SrCa₂Zn₃ [P4/mmm]; DFT (r2SCAN); minimum Ca–Zn interatomic distance 3.15 angstrom; minimum Sr–Zn interatomic distance 3.36 angstrom
K₄Tb₃YS₈ [R3̄m]; r2SCAN+rVV10; minimum Y–S interatomic distance 2.76 angstrom; minimum Tb–S interatomic distance 2.77 angstrom; minimum K–S interatomic distance 3.16 angstrom
PdAu₆Al [Amm2]; DFT (r2SCAN); minimum Pd–Al interatomic distance 2.61 angstrom; minimum Au–Al interatomic distance 2.77 angstrom; minimum Pd–Au interatomic distance 2.81 angstrom; nearest-neighbour spacing d(Au–Au) 2.83 angstrom
Ce₂Ni₂₁B₆ [Fm3̄m]; DFT (r2SCAN); minimum Ni–B interatomic distance 2.08 angstrom; nearest-neighbour spacing d(Ni–Ni) 2.40 angstrom; minimum Ce–Ni interatomic distance 2.51 angstrom
NiAu₄Zn₃ [P4/mmm]; DFT (r2SCAN); minimum Ni–Au interatomic distance 2.65 angstrom; minimum Au–Zn interatomic distance 2.68 angstrom
Rb₂RuOs₃O₁₂ [R3̄m]; DFT (r2SCAN); minimum Os–O interatomic distance 1.87 angstrom; minimum Ru–O interatomic distance 1.94 angstrom; minimum Rb–O interatomic distance 3.12 angstrom
La₂CoGa₇ [P4̄m2]; DFT (r2SCAN); nearest-neighbour spacing d(Ga–Ga) 2.51 angstrom; minimum Co–Ga interatomic distance 2.53 angstrom; minimum La–Ga interatomic distance 3.30 angstrom
Sc₃TiAl₄ [P4/mmm]; DFT (r2SCAN); minimum Ti–Al interatomic distance 2.76 angstrom; minimum Sc–Al interatomic distance 2.91 angstrom
Pd₂Pt₅Al [I4/mmm]; DFT (r2SCAN); minimum Pt–Al interatomic distance 2.71 angstrom; nearest-neighbour spacing d(Pt–Pt) 2.71 angstrom; minimum Pd–Pt interatomic distance 2.77 angstrom
Sr2Ni2As2N [C2/m]; DFT (r2SCAN); minimum Ni–N interatomic distance 1.80 angstrom; minimum Ni–As interatomic distance 2.36 angstrom; minimum Sr–N interatomic distance 2.67 angstrom
MgNiAu₂ [P4/mmm]; DFT (r2SCAN); minimum Mg–Au interatomic distance 2.75 angstrom; minimum Ni–Au interatomic distance 2.75 angstrom
LaCr(PO₄)₂ [P3̄]; r2SCAN+U; minimum P–O interatomic distance 1.53 angstrom; minimum Cr–O interatomic distance 1.96 angstrom; minimum La–O interatomic distance 2.66 angstrom